Computed values

cotunnite HfO2 (Pnma) by r2SCAN, harmonic → lowest optical phonon at Γ (negative if imaginary) by r2SCAN 83 cm⁻¹, highest phonon at Γ without the LO shift by r2SCAN 706 cm⁻¹, lowest phonon among the waves that double the cell (negative if imaginary) by r2SCAN 55 cm⁻¹, most imaginary phonon (negative, or 0 if there is none) by r2SCAN 0 cm⁻¹, top of the phonon spectrum by r2SCAN 708 cm⁻¹, mean phonon frequency by r2SCAN 376 cm⁻¹ [measured: HfO2 (monoclinic, P21/c): highest zone-centre phonon = 774 cm⁻¹ (highest Raman-active mode, Raman spectroscopy)]
Li4MgMnN4 (Pmmn) by r2SCAN, harmonic → lowest optical phonon at Γ (negative if imaginary) by r2SCAN 153 cm⁻¹, highest phonon at Γ without the LO shift by r2SCAN 858 cm⁻¹, lowest phonon among the waves that double the cell (negative if imaginary) by r2SCAN 90 cm⁻¹, most imaginary phonon (negative, or 0 if there is none) by r2SCAN 0 cm⁻¹, top of the phonon spectrum by r2SCAN 866 cm⁻¹, mean phonon frequency by r2SCAN 432 cm⁻¹